{"compound": "Cu2InGaSe4", "space_group": "I-4", "method": "PET-MAD-S 1.6 (machine-learned potential)", "unit cell volume (16 atoms) [Å³]": 400.5}
{"compound": "Co2Pt9", "space_group": "I4/mmm", "method": "r2SCAN meta-GGA", "unit cell volume (22 atoms) [Å³]": 321.2}
{"compound": "Al2TeSe", "space_group": "R3m", "method": "r²SCAN+D3(BJ)", "unit cell volume (hexagonal axes, 12 atoms) [Å³]": 335.7}
{"compound": "Pt7Sb", "space_group": "Fm-3m", "method": "r2SCAN meta-GGA", "unit cell volume (Z = 4) [Å³]": 509.1}
{"compound": "Li4Mg2PbSn", "space_group": "R-3m", "method": "DFT (PBE)", "unit cell volume (hexagonal axes, 24 atoms) [Å³]": 461.2}
{"compound": "AgCoCu2Al6", "space_group": "P3m1", "method": "r2SCAN meta-GGA", "unit cell volume (Z = 1) [Å³]": 148.9, "volume per atom [Å³]": 14.89}
{"compound": "NbRhB", "space_group": "Pnma", "method": "r2SCAN meta-GGA", "unit cell volume [Å³]": 147.6, "number of formula units Z": 4, "volume per atom [Å³]": 12.30}
{"compound": "HgCd3Te4", "space_group": "I-42m", "method": "r2SCAN meta-GGA", "unit cell volume [Å³]": 565.3, "number of atoms in the cell": 16}
{"compound": "SnGeSi4O12", "space_group": "C2", "method": "r²SCAN+D3(BJ)-ATM", "unit cell volume [Å³]": 474.2, "number of atoms in the cell": 36, "volume per atom [Å³]": 13.17}
{"compound": "MnNi10", "space_group": "C2/m", "method": "DFT (PBEsol)", "unit cell volume [Å³]": 231.8, "number of formula units Z": 2, "volume per atom [Å³]": 10.54}
{"compound": "BaSr2BPO3", "space_group": "P6_3mc", "method": "r2SCAN meta-GGA", "unit cell volume (Z = 2) [Å³]": 321.1}
{"compound": "NiPt5Co2", "space_group": "I4/mmm", "method": "PET-OMat-S (machine-learned potential)", "unit cell volume (Z = 2) [Å³]": 225.0, "volume per atom [Å³]": 14.06}
{"compound": "YHg", "space_group": "Pm-3m", "method": "CHGNet 0.3.0 (machine-learned potential)", "unit cell volume (Z = 1) [Å³]": 51.95}
{"compound": "Hf2VTe2", "space_group": "I4/mmm", "method": "r²SCAN+rVV10", "unit cell volume [Å³]": 234.7, "number of formula units Z": 2}
{"compound": "hcp Al", "space_group": "P6_3/mmc", "method": "PET-OMat-S (machine-learned potential)", "unit cell volume (2 atoms) [Å³]": 33.02}
{"compound": "rutile TaO2", "method": "DFT (PBE)", "unit cell volume (6 atoms) [Å³]": 72.06}